{"formula": "SrCaSe2 (21-34) surface", "sg": "R-3m", "case": "top layer SrCaSe2, then SrCaSe2, from the bulk band edges", "xc": "HSE06", "VBM depth below vacuum [eV]": 5.10}